First-principles data

Within r2SCAN, the orthorhombic Na3HgBiO(101) surface (Cmcm, No. 63) (remark: perhaps lowered by a distortion) is found to have a specific surface energy of 0.35 J/m².
The (101) surface of Sc2Ir5AlB2 (P4/mbm) was studied in r2SCAN, where its specific surface energy equals 2.69 J/m².
Within r2SCAN, the rhombohedral Ag16BiTa15O48(10-14) surface (R-3, No. 148) (remark: may be polar) is found to have a specific surface energy of 1.13 J/m².
Within r2SCAN, the tetragonal NaClF4(102) surface (I4/mcm, No. 140) is found to have a specific surface energy of 0.25 J/m².
the trigonal LiCuAl2O4(0001) surface (P-3m1, No. 164) was studied in r2SCAN, where its specific surface energy equals 1.30 J/m².
the orthorhombic LaCoSi2(100) surface (Cmcm, No. 63) was studied in r2SCAN, where its specific surface energy equals 1.47 J/m².
Within MACE-MPA-0+D3(BJ) (machine-learned potential), the trigonal ordered Na0.5Li0.5BeP(11-20) surface (P-3m1, No. 164) (t_film = 7.3 Å) is found to have a specific surface energy of 1.12 J/m².
the ZrNiAl-type GdPdAl(21-31) surface was studied in r2SCAN, where its specific surface energy equals 1.35 J/m².